orthorhombic Te5V (space group #63); r2SCAN+rVV10; cell volume 758.9 Å³; number of atoms in the cell 24
hexagonal C8ClGa7Ti16 (space group #187); PBEsol; cell volume (32 atoms) 423.7 Å³